Simulation summary

## Rb2LiAsO4 (space group Cmc21)
PBE results
unit-cell volume (Z = 4): 565.1 Å³

## Sc4IrCu2Al (space group R-3m)
PBEsol results
cell volume (hexagonal axes, Z = 3): 411.0 Å³

## inverse spinel CuFe2O4 (space group Imma)
r²SCAN+rVV10 results
conventional cell volume (Z = 4): 290.4 Å³

## SrLa2HfO6 (space group R-3)
SevenNet-l3i5 (machine-learned potential) results
volume of the unit cell (hexagonal axes): 488.0 Å³
number of formula units Z: 3

## tetragonal spinel LiNbO4Zn (space group P4322)
r²SCAN+D3 results
unit cell volume (28 atoms): 304.6 Å³

## F7RbSc2 (space group Cmmm)
r2SCAN results
volume of the unit cell: 286.0 Å³
number of formula units Z: 2
volume per atom: 14.30 Å³

## LaVO4 (space group P21/c)
revTPSS results
unit-cell volume: 333.8 Å³
number of atoms in the cell: 24
volume per atom: 13.91 Å³

## AsNRu (space group Pmn21)
PBEsol results
volume of the unit cell: 73.83 Å³
number of atoms in the cell: 6

## L12 Fe3Pt (space group Pm-3m)
OFR2 results
volume of the conventional unit cell (Z = 1): 50.44 Å³

## LaCdBiO (space group P4/nmm)
r2SCAN results
cell volume: 191.8 Å³
number of formula units Z: 2

## F6NiPb2 (space group P-3m1)
PBEsol results
unit cell volume (9 atoms): 116.8 Å³

## CdSeTe2Zn2 (space group C222)
HISS results
unit cell volume (12 atoms): 307.1 Å³
volume per atom: 25.59 Å³

## Rh4Sc3Te4Y (space group P-43m)
r²SCAN+rVV10 results
unit cell volume (12 atoms): 251.6 Å³

## fcc Xe (space group Fm-3m)
r²SCAN+D3(BJ) results
volume of the conventional unit cell (4 atoms): 245.2 Å³

## CaSn4 (space group Cmmm)
r2SCAN results
cell volume V: 539.6 Å³
number of atoms in the cell: 20

## CsF7InLu (space group Amm2)
HSE06 results
conventional cell volume (Z = 2): 332.2 Å³

## Ac3Fr2Po4Sb (space group R-3m)
r²SCAN+rVV10 results
unit-cell volume (hexagonal axes): 1404 Å³
number of atoms in the cell: 30

## NaCl-type HNa
PBEsol results
cell volume: 109.1 Å³
number of formula units Z: 4
volume per atom: 13.63 Å³

## AlTiW2 (space group Fm-3m)
r2SCAN results
unit cell volume (16 atoms): 247.7 Å³

## ClILi (space group P1)
PBEsol results
volume of the unit cell: 184.8 Å³
number of atoms in the cell: 6

## SbSn2 (space group P2)
PET-MAD-S 1.6 (machine-learned potential) results
conventional cell volume (12 atoms): 336.9 Å³

## GeHf3N (space group Cmcm)
r2SCAN results
volume of the unit cell: 321.6 Å³
number of formula units Z: 4

## K (space group Im-3m)
vdW-DF results
cell volume (2 atoms): 130.1 Å³

## RhSeSO8 (space group Cm)
rev-vdW-DF2 results
unit cell volume (Z = 2): 301.4 Å³